{"formula": "Sc2In3YP6", "sg": "P3m1", "xc": "r2SCAN", "unit cell volume (12 atoms) [Å³]": 246.7}
{"formula": "tetragonal iridium tungsten oxide Ir2WO6", "sg": "P4_2/mnm", "xc": "B3LYP", "unit cell volume (18 atoms) [Å³]": 202.1}
{"formula": "NaCl-type BaS", "xc": "HSE06", "unit cell volume (Z = 4) [Å³]": 263.2}
{"formula": "monoclinic beryllium titanium nitride Be4TiN4", "sg": "P2/c", "xc": "r2SCAN", "cell volume (Z = 2) [Å³]": 142.0, "volume per atom [Å³]": 7.890}
{"formula": "tetragonal NaAlPo2", "sg": "I4/mcm", "xc": "PET-MAD-S 1.6 (machine-learned potential)", "unit cell volume (16 atoms) [Å³]": 513.6, "volume per atom [Å³]": 32.10}
{"formula": "tetragonal copper indium gallium selenide Cu2InGaSe4", "sg": "I-4", "xc": "PET-OMat-S (machine-learned potential)", "unit cell volume [Å³]": 383.3, "number of atoms in the cell": 16}
{"formula": "AgPd5Al", "sg": "P1", "xc": "EAM (force field)", "unit cell volume (Z = 1) [Å³]": 106.8, "volume per atom [Å³]": 15.26}
{"formula": "tetragonal intermetallic RuAuSn4", "sg": "P4/mmm", "xc": "PET-OMat-S (machine-learned potential)", "unit cell volume (6 atoms) [Å³]": 142.0}